DFT results

formula	symmetry	method	calculated E_gap [eV]
YAuCuSi2	No. 119	HSE	0.00